Simulation summary

crystal  symmetry  theory  calculated gap of one spin [eV]
Ba2La2Cu2Fe2O11  P4mm  HSE06  2.40
Tl2BaMoBr8  P2/m  HSE06  2.57
RbCr3F9  P6/mmm  HSE06  8.83
ZnMn4Se8  F-43m  HSE06  1.86
BaEu2Mn2O7  Cmcm  HSE06  4.58
CoMnFeS4  P4_122  HSE06  0.72
Ca2Pt2O7  Fd-3m  HSE06  3.30
Cs5PdO2Se  P4/mmm  HSE06  2.75
CrRhO4  Cmmm  HSE06  2.53
Sr2TiIrO6  Fm-3m  HSE06  3.15
CrUOSe2  C2/m  HSE06  1.31
CuMnSnS4  Imma  HSE06  1.28
Ba3PuTe4  Cmmm  HSE06  2.20
Mn2Am2O7  Fd-3m  HSE06  4.44
NiMnSe2  P-4m2  HSE06  2.67
Ag4CuCl7  Cm  HSE06  3.57